Computed values

[r2SCAN+rVV10] Rb3Ce3GeS8 in R-3m: current spin polarisation P = 100 %
[r2SCAN+U] thallium plutonium bromide (TlPu₃Br₈) in R3̄m, No. 166: current spin polarisation P = 100 %
[r2SCAN+rVV10] K4PaPu3Te8 in R-3m: current spin polarisation P = 100 %
[r2SCAN+rVV10] K3U3GeS8 in R-3m: current spin polarisation P = 100 %
[r2SCAN+rVV10] cesium uranium titanium selenide (CsUTiSe₅) in Pmma, No. 51: current spin polarisation P = -41 %
[r2SCAN] Na5Os3O12 in P31m: current spin polarisation P = -100 %